DFT results

orthorhombic ordered Mg₀.₂₅Cd₀.₇₅O [Cmmm] | r²SCAN | electron effective mass 0.20 m_0
Zn4P6N12S [I-43m], -3% uniaxial strain along [111] | HSE06 | electron effective mass 1.23 m_0
ZnAlON [Pca21] | r²SCAN | electron effective mass 0.32 m_0
MgZn2Se3 [Cc] | r²SCAN | electron effective mass 0.17 m_0
trigonal Rb₂(O₂)Br₂ [P-3m1] | r2SCAN+rVV10 | electron effective mass 32.00 m_0
triclinic C₆H₁₂N₂PdS₄ [P-1], -3% equibiaxial strain in (100) | r2SCAN+D3(BJ) (remark: doubtful) | electron effective mass 7.05 m_0
orthorhombic Ag₂Cr₃NbS₈ [P222₁] | r²SCAN | electron effective mass 0.97 m_0
delta-gallium(III) oxide | r²SCAN | electron effective mass 0.27 m_0 [observed: Ga2O3 (β, C2/m): electron mass = 0.28 m_e (isotropic average, n-type, optical Hall effect)]
rhombohedral ScInSe₂ [R-3m] | r²SCAN (remark: doubtful) | electron effective mass 0.74 m_0
monoclinic C₁₀H₁₄N₂O₄Se [P2₁] | r2SCAN+rVV10 | electron effective mass 4.30 m_0
tetragonal RaFe₂S₄ [I4/m] | r²SCAN | electron effective mass 3.40 m_0
trigonal ordered Sn₀.₅Si₀.₅O₂ [P312], +3% (0001) biaxial strain, out-of-plane dimension fixed | mBJ | electron effective mass 0.93 m_0
monoclinic Ca₃Ag₂Si₄O₁₄ [C2/c] | r²SCAN | electron effective mass 11.00 m_0
tetragonal ordered CdGe₀.₅Si₀.₅N₂ [I-42m], in the Zn₂GeSiN₄ lattice | r²SCAN | electron effective mass 0.26 m_0
C16H9ClF3N3O2 [Pc] | r2SCAN+rVV10 | electron effective mass 12.00 m_0
orthorhombic Ag₃NbS₄ [Pmn2₁] | r²SCAN | electron effective mass 1.90 m_0